Simulation summary

Within r²SCAN+rVV10, La3AuN (Ima2) is found to have an absorption of a small sphere in water (400 to 700 nm) of 27 μm²/μm³ and an absorption of a small sphere in water (700 to 1350 nm) of 7.4 μm²/μm³.
Within HSE06, Y4NO3 (Pm-3m) is found to have a lowest optical phonon at the zone centre (negative if imaginary) of 165.7 cm⁻¹.
Sc4ZrN5 (I4/m) (spin-orbit: if heavy) was studied in r2SCAN, where its phonon-limited resistivity at 300 K along the best direction in r2SCAN, with any correction for spin-orbit coupling equals 11.65 μΩ cm, its ratio of the highest to the lowest resistivity by direction in r2SCAN, with any correction for spin-orbit coupling equals 1.02, its phonon-limited resistivity at 77 K by Ziman's formula in r2SCAN, with any correction for spin-orbit coupling equals 0.34 μΩ cm, its rise of the phonon-limited resistivity with temperature at 300 K equals 0.538 % per K, its Drude lifetime of the electrons at 300 K in r2SCAN, with any correction for spin-orbit coupling equals 19.9 fs and its plasma energy in r2SCAN, with any correction for spin-orbit coupling equals 4.57 eV.
PtRhCu2 (Fm-3m) was studied in PBEsol, where its density of states within about 0.2 eV of the Fermi level equals 1.566 states/eV per atom, its mean Fermi velocity equals 2.277 10⁵ m/s, its spin polarisation near the Fermi level equals -24.78 %, its elastic constant C11 equals 214.8 GPa, its elastic constant C12 equals 223.3 GPa and its elastic constant C44 equals 124.4 GPa.